{"formula": "cubic boron monoarsenide", "sg": "F-43m", "case": "As–vacancy complex (As(B)–Vac(B))", "xc": "r2SCAN meta-GGA", "transition level above valence band (+1/0) [eV]": 0.05, "transition level above valence band (0/-1) [eV]": 0.53}
{"formula": "2H-tungsten(IV) sulfide", "sg": "P63/mmc", "case": "Na on the W site (Na(W))", "xc": "r²SCAN+rVV10 with HSE06 band edges", "remark": "further charges may be stable", "transition level above valence band (0/-1) [eV]": 0.26, "transition level above valence band (-1/-2) [eV]": 0.97, "transition level below conduction band (-1/-2) [eV]": 0.61, "transition level above valence band (-2/-3) [eV]": 1.53, "transition level below conduction band (-2/-3) [eV]": 0.04}
{"formula": "As4 Mg1", "sg": "P41212", "case": "O on the As site (O(As)), Wyckoff position 8b at (0.02, 0.9, 0.13)", "xc": "r²SCAN with HSE06 band edges", "transition level above valence band (+1/0) [eV]": 0.26, "transition level below conduction band (+1/0) [eV]": 1.22, "transition level above valence band (0/-1) [eV]": 0.71, "transition level below conduction band (0/-1) [eV]": 0.76}
{"formula": "Ba1 O7 Si2 Zn2", "sg": "Cmcm", "case": "Al on the Zn site (Al(Zn))", "xc": "DD-RSH-CAM", "remark": "further charges may be stable", "transition level above valence band (+1/-1) [eV]": 7.22, "transition level below conduction band (+1/-1) [eV]": 0.43}
{"formula": "AlF3", "sg": "Cmcm", "case": "interstitial Li", "xc": "HSE06 hybrid DFT", "transition level above valence band (+1/0) [eV]": 9.46, "transition level below conduction band (+1/0) [eV]": 0.79}
{"formula": "Be1 Cu2 Si1 Te4", "sg": "I-42m", "case": "Si-on-Be antisite (Si(Be))", "xc": "r²SCAN+rVV10 with HSE06 band edges", "transition level above valence band (+2/+1) [eV]": 0.17, "transition level below conduction band (+2/+1) [eV]": 0.65, "transition level above valence band (+1/0) [eV]": 0.30, "transition level below conduction band (+1/0) [eV]": 0.52}
{"formula": "Ni3 S8 Ta2", "sg": "Pbam", "case": "S interstitial (S(i))", "xc": "r²SCAN with HSE06 band edges", "transition level above valence band (+2/0) [eV]": 0.46, "transition level below conduction band (+2/0) [eV]": 0.63}
{"formula": "aluminium nitride", "case": "Si on the Al site (Si(Al))", "xc": "r2SCAN meta-GGA", "transition level above valence band (+1/-1) [eV]": 4.95}
{"formula": "alpha-aluminum(III) oxide", "sg": "R-3c", "case": "Y on the Al site (Y(Al))", "xc": "r2SCAN meta-GGA", "transition level above valence band (+1/0) [eV]": -0.07}
{"formula": "monoclinic hafnium(IV) oxide", "sg": "P21/c", "case": "Nb–Zr complex (Nb(Hf)–Zr(Hf))", "xc": "PBE0", "transition level above valence band (+1/0) [eV]": 4.13, "transition level above valence band (0/-1) [eV]": 4.88}
{"formula": "Bi1 Sb3 Te6", "sg": "R-3m", "case": "Sb vacancy defect (Vac(Sb))", "xc": "HSE06 hybrid DFT", "transition level above valence band (0/-1) [eV]": 0.00, "transition level below conduction band (0/-1) [eV]": 0.52, "transition level above valence band (-1/-2) [eV]": 0.00, "transition level below conduction band (-1/-2) [eV]": 0.52, "transition level above valence band (-2/-3) [eV]": 0.00, "transition level below conduction band (-2/-3) [eV]": 0.52}
{"formula": "non-crystalline Ge–O (33.3 at.% Ge and 66.7 at.% O)", "case": "Sb on the Ge site (Sb(Ge)), mean across sites", "xc": "HSE06 hybrid DFT", "remark": "this method failed its lab check; a learned potential made the glass", "transition level above valence band (+1/0) [eV]": 3.26, "transition level below conduction band (+1/0) [eV]": 1.96, "transition level above valence band (0/-1) [eV]": 3.16, "transition level below conduction band (0/-1) [eV]": 2.07, "transition level above valence band (+1/-1) [eV]": 3.21, "transition level below conduction band (+1/-1) [eV]": 2.01}
{"formula": "NiAs-type baria", "case": "K on the Ba site (K(Ba))", "xc": "DD-RSH-CAM", "remark": "further charges may be stable", "transition level above valence band (+1/-1) [eV]": 1.32, "transition level below conduction band (+1/-1) [eV]": 3.62}
{"formula": "lithium hexatitanate", "sg": "C2/m", "case": "H interstitial (H(i))", "xc": "HSE06 hybrid DFT", "transition level above valence band (+1/0) [eV]": 3.96, "transition level below conduction band (+1/0) [eV]": 0.67}
{"formula": "α-quartz silicon(IV) oxide", "case": "C–Zr complex (C(O)–Zr(Si))", "xc": "HSE06 hybrid DFT", "remark": "C_O–Zr_Si(+3) has rearranged away from the named sites; C_O–Zr_Si(+3) may not be converged; C_O–Zr_Si(+2) may not be converged", "transition level above valence band (+3/+2) [eV]": 1.10, "transition level below conduction band (+3/+2) [eV]": 6.68}
{"formula": "Cu1 P1 Se5 Ti1", "sg": "P-1", "case": "Ti-on-Cu antisite (Ti(Cu)), Wyckoff position 2i (0.04, 0.35, 0.37)", "xc": "r²SCAN+rVV10 with HSE06 band edges", "remark": "further charges may be stable", "transition level above valence band (+2/+1) [eV]": 0.01, "transition level below conduction band (+2/+1) [eV]": 0.93}
{"formula": "As2 Ca1 Zn2", "sg": "P-3m1", "case": "C on the As site (C(As))", "xc": "r²SCAN with HSE06 band edges", "transition level above valence band (0/-1) [eV]": 0.01, "transition level below conduction band (0/-1) [eV]": 1.27}
{"formula": "Ba2 C6 Ca1 N6 O6", "sg": "R-3", "case": "Ca vacancy defect (Vac(Ca))", "xc": "DD-RSH-CAM", "remark": "further charges may be stable", "transition level above valence band (-1/-2) [eV]": 1.98, "transition level below conduction band (-1/-2) [eV]": 5.83}
{"formula": "O20 Sn9 Ti1", "sg": "C2/m", "case": "Al on the Ti site (Al(Ti))", "xc": "DD-RSH-CAM", "remark": "further charges may be stable", "transition level above valence band (0/-1) [eV]": 1.86, "transition level below conduction band (0/-1) [eV]": 2.61}
{"formula": "alpha-bismuth sesquioxide", "case": "Cl on the O site (Cl(O)), 4e (0.27, 0.55, 0.37)", "xc": "HSE06 hybrid DFT", "transition level above valence band (+1/-1) [eV]": 2.76, "transition level below conduction band (+1/-1) [eV]": 0.61}
{"formula": "monoclinic gallium sesquioxide", "case": "Be–Mg complex (Be(Ga)–Mg(Ga))", "xc": "PBE0", "transition level above valence band (0/-1) [eV]": 1.82, "transition level above valence band (-1/-2) [eV]": 2.00}
{"formula": "m-zirconium(IV) oxide", "case": "Ge on the Zr site (Ge(Zr))", "xc": "PBE0", "transition level above valence band (+1/0) [eV]": 0.96, "transition level above valence band (0/-2) [eV]": 4.09}
{"formula": "non-crystalline Al–Hf–O (25 at.% Al, 12.5 at.% Hf and 62.5 at.% O)", "case": "Zn on the Al site (Zn(Al)), mean across sites", "xc": "r2SCAN meta-GGA", "remark": "the same calculation in HSE06 failed its lab check; a learned potential made the glass", "transition level above valence band (0/-1) [eV]": 0.47}
{"formula": "ordered Ga0.2Al0.8P", "sg": "Imm2", "case": "Al vacancy defect (Vac(Al)), 4d position, fractional coordinates 0, 0.4, 0", "xc": "HSE06 hybrid DFT", "remark": "further charges may be stable", "transition level above valence band (+3/+1) [eV]": 0.81, "transition level below conduction band (+3/+1) [eV]": 1.46}
{"formula": "As3 Ca4", "sg": "Pbam", "case": "Ge on the As site (Ge(As)), 4f position, fractional coordinates 0, 0.5, 0.12", "xc": "DD-RSH-CAM", "remark": "further charges may be stable", "transition level above valence band (0/-1) [eV]": 0.17, "transition level below conduction band (0/-1) [eV]": 1.08}
{"formula": "Ba2CaPd3O6", "sg": "Fmmm", "case": "La on Ca's site", "xc": "HSE06 hybrid DFT", "transition level above valence band (+1/0) [eV]": 1.88, "transition level below conduction band (+1/0) [eV]": 1.18}
{"formula": "amorphous HfSiO4", "case": "La on Hf's site, mean over sites", "xc": "HSE06 hybrid DFT", "remark": "this method failed its lab check; a learned potential made the glass", "transition level above valence band (0/-1) [eV]": 1.47, "transition level below conduction band (0/-1) [eV]": 4.47}
{"formula": "O6 Sn1 Sr1 Te1", "sg": "P312", "case": "Sb on the Te site (Sb(Te))", "xc": "r²SCAN with HSE06 band edges", "remark": "further charges may be stable", "transition level above valence band (0/-1) [eV]": 1.76, "transition level below conduction band (0/-1) [eV]": 2.84}
{"formula": "ordered Hg0.5Cd0.5O", "sg": "C2/m", "case": "Hg vacancy defect (Vac(Hg))", "xc": "r²SCAN with HSE06 band edges", "remark": "The perfect crystal gains by a distortion that a defect or a carrier set off in another calculation, so it is probably unstable at 0 K, and these numbers are for the undistorted form", "transition level above valence band (+2/+1) [eV]": 0.51, "transition level below conduction band (+2/+1) [eV]": 1.42, "transition level above valence band (+1/0) [eV]": 1.64, "transition level below conduction band (+1/0) [eV]": 0.30, "transition level above valence band (0/-2) [eV]": 1.70, "transition level below conduction band (0/-2) [eV]": 0.24}
{"formula": "K4(H2P2O7)2·H2O", "sg": "C2/c", "case": "O vacancy, site 4e at 0 0.5 0.25", "xc": "DD-RSH-CAM", "remark": "further charges may be stable", "transition level above valence band (+2/0) [eV]": 5.06, "transition level below conduction band (+2/0) [eV]": 5.38}
{"formula": "O6 Sc1 Y3", "sg": "Cmc21", "case": "Zr on the Y site (Zr(Y)), Wyckoff position 8b at (0.2, 0.39, 0.05)", "xc": "HSE06 hybrid DFT", "transition level above valence band (+1/0) [eV]": 4.79, "transition level below conduction band (+1/0) [eV]": 0.60, "transition level above valence band (0/-1) [eV]": 5.26}
{"formula": "ordered Sn0.5Ge0.5O2", "sg": "I41md", "case": "Sb on the Ge site (Sb(Ge))", "xc": "DD-RSH-CAM", "transition level above valence band (+1/0) [eV]": 4.35, "transition level below conduction band (+1/0) [eV]": 0.01}